Computed values

Q: What does r2SCAN+DMFT at 600 K with a fixed double counting give for intermetallic Sc2ZrCo (Pnma)?
A: The magnetic ions' share of the states at the poorer edge of the gap by DMFT, taken as 0 if there is no gap or a wide band sets it is 0.00 % and the electronic heat capacity coefficient by DMFT is 9.56 mJ/(mol K²).

Q: What does r2SCAN+DMFT at 600 K with a fixed double counting give for Ta2V2C3 (tantalum vanadium carbide) (C2/m)?
A: The magnetic ions' share of the states at the poorer edge of the gap by DMFT, taken as 0 if there is no gap or a wide band sets it is 0.00 % and the electronic heat capacity coefficient by DMFT is 9.31 mJ/(mol K²).

Q: What does PBEsol+DMFT at 600 K with a fixed double counting give for TiTaAlC (P-3m1)?
A: The magnetic ions' share of the states at the poorer edge of the gap by DMFT, taken as 0 if there is no gap or a wide band sets it is 0.00 % and the electronic heat capacity coefficient by DMFT is 2.52 mJ/(mol K²).

Q: What does PBEsol+DMFT at 600 K with a fixed double counting give for Fe3Se8 (iron selenide) (R-3)?
A: The magnetic ions' share of the states at the poorer edge of the gap by DMFT, taken as 0 if there is no gap or a wide band sets it is 0.00 % and the electronic heat capacity coefficient by DMFT is 49.2 mJ/(mol K²).

Q: What does r2SCAN+DMFT at 600 K with a fixed double counting give for LaThCo4B4 (lanthanum thorium cobalt boride) (Cmmm)?
A: The magnetic ions' share of the states at the poorer edge of the gap by DMFT, taken as 0 if there is no gap or a wide band sets it is 0.00 % and the electronic heat capacity coefficient by DMFT is 8 mJ/(mol K²).

Q: What does r2SCAN+DMFT at 600 K with a fixed double counting give for intermetallic Ti5Co8Ir2In5 (I4/m) (double counting: fixed, bands: r2scan, kelvin: 600)?
A: The magnetic ions' share of the states at the poorer edge of the gap by DMFT, taken as 0 if there is no gap or a wide band sets it is 0.00 % and the electronic heat capacity coefficient by DMFT is 116 mJ/(mol K²).

Q: What does PBEsol+DMFT at 600 K with a fixed double counting give for CaCo2P2 (I4/mmm) (double counting: fixed, bands: pbesol, kelvin: 600)?
A: The magnetic ions' share of the states at the poorer edge of the gap by DMFT, taken as 0 if there is no gap or a wide band sets it is 0.00 % and the electronic heat capacity coefficient by DMFT is 25.5 mJ/(mol K²).

Q: What does PBEsol+DMFT at 600 K with a fixed double counting give for YCoGe2 (Cmcm)?
A: The magnetic ions' share of the states at the poorer edge of the gap by DMFT, taken as 0 if there is no gap or a wide band sets it is 0.00 % and the electronic heat capacity coefficient by DMFT is 5.04 mJ/(mol K²).